formula  symmetry  theory  volume of the conventional unit cell [Å³]  number of formula units Z
Al1 Ga12 Y4  Im-3m  r2SCAN  650.4  2